Simulation summary

| Formula | Symmetry | Theory | Conventional cell volume [Å³] | Number of formula units Z | Volume per atom [Å³] |
|---|---|---|---|---|---|
| tetragonal MgCdI₄ | I4̄ | r2SCAN+rVV10 | 483.7 | 2 | 40.31 |